Computed values

DFT-r2SCAN predicts that ScNiZn in Cmcm, No. 63 has a number of electrons in occupied 3d states per Sc atom of 2.0, a centroid of the occupied Sc 3d PDOS (E_F = 0) of -1.86 eV, a number of electrons in occupied 3d states per Ni atom of 8.9, a centroid of the occupied Ni 3d PDOS (E_F = 0) of -1.98 eV, a number of electrons in occupied 3d states per Zn atom of 9.9 and a centroid of the occupied Zn 3d PDOS (E_F = 0) of -7.42 eV.

DFT-r2SCAN predicts that MgZn3O4 in Cm has a hydrostatic pressure coefficient of the energy gap of 15.0 meV/GPa, a calculated volume deformation potential of the band gap a_V of -2.15 eV, a calculated a_V (lowest direct gap) of -2.15 eV and an inverse volume compressibility of 143 GPa.

r2SCAN+rVV10 predicts that C32H22Cd2N6O14 in P-1 has a single-crystal elastic constant C45 of 0.2 GPa, a single-crystal elastic constant C46 of -3.6 GPa and a single-crystal elastic constant C56 of 2.1 GPa.

DFT-r2SCAN predicts that MnCoNiSi in F-43m (remark: metallic, and in good metals electrons carry most of the heat) has a K/μ of 2.01, a speed of sound (longitudinal) of 6.64 km s⁻¹, a shear wave velocity of 3.63 km s⁻¹, an average acoustic velocity of 4.05 km s⁻¹, a Debye temp. of 536 K and a minimum phonon thermal conductivity of 1.5 W m-1 K-1.

DFT-r2SCAN predicts that CaYAgIn in F-43m has a shear modulus of elasticity of 22.7 GPa, an E-modulus of 59.7 GPa, a Poisson's ratio of 0.32, a crystallographic density D_x of 5.66 g/cm^3, an inverse volume compressibility of 54.1 GPa and a universal anisotropy index A^U of 3.2.

DFT-r2SCAN predicts that Ti2CrCoRh2Al2 in P-4m2, No. 115 has an electric field gradient (EFG) V_zz at titanium nuclei of -0.89 ×10²¹ V/m², a η of the EFG at Ti of 0.89, a magnitude of e²qQ/h at the Ti site of 5.29 MHz, a Ti NQR frequency ν_NQR (highest line) of 1.04 MHz, an electric field gradient (EFG) V_zz at chromium nuclei of 0.82 ×10²¹ V/m² and a η of the EFG at Cr of 0.00.

r2SCAN+rVV10 with HSE06 band edges gives H vacancy in C6H5Cl2NaO4S in P21/c (site 4e at 0.26 0.67 0.75) an unpaired electron count at charge 0 of 1 and an unpaired electron count at charge -1 of 0.00.

HSE06+D3(BJ) gives a P(As) center (site 1 of 3) in ScAs3S6 in P21/m, No. 11 (1-in-12 replacement) (remark: doubtful: it includes the strain energy of another functional's geometry) a substitution energy E_sub of 0.10 eV.